Calculated properties

compound  symmetry  method  volume [Å³/atom]
hexagonal intermetallic Rh2Al5  No. 194  r2SCAN meta-GGA  15.1